Calculated properties

compound	case	method	remark	result
Te in place of Si at the interface of NiSi(010) on Si(001)	1.69×10¹⁴ per cm²	r²SCAN	a nearly equal site gives another shift; a lone dopant may differ; an idealized interface; this method failed its lab check	segregation energy (from the interior of Si) -1.24 eV; segregation energy (from the interior of NiSi) -1.51 eV; partition energy (inside NiSi less inside Si) 0.27 eV; shift of the electron barrier (doped less clean) -0.27 eV
In in place of Si at the interface of MoSi2(110) on Si(001)	0.56×10¹⁴ per cm²	r²SCAN	an idealized interface; this method failed its lab check	segregation energy (from the interior of Si) -1.25 eV; segregation energy (from the interior of MoSi2) -1.81 eV; shift of the electron barrier (doped less clean) -0.01 eV